Computed values

When Sr2N (R-3m) is calculated with PET-OMAD-S (machine-learned potential), the unit cell volume (hexagonal axes) is 274.5 Å³ and the number of formula units Z is 3.

We ran r2SCAN on NaZr2Nb2Ge2O (P4/nmm) and found that its conventional cell volume (16 atoms) is 288.8 Å³.